Calculated properties

Calculations on SnSi3O8 [C2, No. 5] with RPBE yield a conventional cell volume of 374.0 Å³ and a number of formula units Z of 2. With PBEsol, we obtain for orthorhombic-I ZrO2 [Pbca, No. 61] a conventional cell volume (24 atoms) of 279.9 Å³.